Computed values

With DFT-HSE06, we obtain for a F-for-O substitution in Al0.4O0.6 glass (remark: this method failed its lab check; a learned potential made the glass; often metastable) a standard deviation of the thermodynamic transition level ε(+1/0) with respect to the VBM, over sites of 0.42 eV.
Calculations on a Fe-for-Si substitution in Si0.4N0.4O0.2 glass with DFT-HSE06 (remark: this method failed its lab check in oxides; a learned potential made the glass) yield a standard deviation of the thermodynamic transition level ε(0/-1) with respect to the VBM, over sites of 0.19 eV and a standard deviation of the thermodynamic transition level ε(-1/-2) with respect to the VBM, over sites of 0.49 eV.
With DFT-HSE06, we obtain for an Al-for-Hf substitution in Hf0.1818Si0.1818N0.1818O0.4545 glass (remark: this method failed its lab check in oxides; a learned potential made the glass; the carrier often lies away from the defect) a standard deviation of the thermodynamic transition level ε(0/-1) with respect to the VBM, over sites of 0.21 eV.
With DFT-HSE06, we obtain for an Yb-for-Al substitution in Al0.5N0.5 glass (remark: this method failed its lab check in oxides; a learned potential made the glass) a standard deviation of the thermodynamic transition level ε(0/-1) with respect to the VBM, over sites of 0.23 eV.